Computed values

crystal	space group	case	observed	functional	result
wurtzite magnesium sulfide	-	-	-	r2SCANh	net magnetic moment μ 0.0 μ_B/atom
NbMoO4	I41md	-	-	r2SCAN+U	volume per atom 12 Å3/atom
zinc-blende AlP	F-43m	-	a = 5.451 Å (cubic), density = 2.4 g/cm³ (cubic, 300 K)	DFT-PBEsol	lattice constant a 5.467 angstrom; crystallographic density Dx 2.355 g/cc; average distance from each atom to its closest neighbor 2.367 angstrom; minimum first-shell distance around Al 2.367 angstrom; first-shell Al bond distance (max.) 2.367 angstrom
Ta2CCl2	R-3m	no spin	-	r2SCAN+rVV10	formation enthalpy -1.1 eV/atom
Sr₂GeS₄	P2₁/m	-	-	r2SCAN+rVV10	maximum eigenvalue of the hole effective-mass tensor 7.40 m_0; splitting between the top two valence bands at the VBM 0.36 eV; minimum energy separation to the next conduction band for states near the CBM 0.16 eV; minimum direct VB1–VB2 splitting near the VBM 0.19 eV
Rb₂Ba₂U₂O₉	C2	-	-	DFT-r2SCAN	crystallographic density Dx 6.52 g/cc; decomposition energy ΔEd (compound minus competing phases) 45 meV per atom; cohesive energy 5.88 eV/atom
T2-MgAl2C2	P-3m1	-3% uniaxial strain along [11-20]	-	GW (G₀W₀@PBE)	calculated band gap 2.4 eV
ScGaN₂	P3m1	(0001) biaxial strain, ε = +3%	-	PET-OMat-S (machine-learned potential)	strain energy 14.91 meV per atom; average in-plane stress (tensile positive) 5.618 GPa